First-principles data

We ran r2SCAN on Pt2HfMg (Cmcm) and found that its volume of the unit cell (Z = 4) is 276.8 Å³ and its volume per atom is 17.30 Å³.
When Pt2Sn2VS10 (P-3m1) is calculated with rev-vdW-DF2, the volume of the unit cell (Z = 1) is 300.7 Å³ and the volume per atom is 20.05 Å³.